Simulation summary

In2O3 glass, Ru_In
functional: HSE06 hybrid DFT
remark: this method missed its lab check; a learned potential made the glass; only 3 of 6 sites gave a value
std. dev. over sites, vertical level vs. VBM, -1 → 0: 0.62 eV

amorphous HfO2, Zr on Hf's site
functional: HSE06 hybrid DFT
remark: this method missed its lab check; a learned potential made the glass; only 3 of 6 sites gave a value
std. dev. over sites, vertical level vs. VBM, -1 → 0: 0.10 eV